When Na2Sr7Al6F34 (C2/m) is calculated with r2SCAN, the bulk elastic modulus is 74 GPa.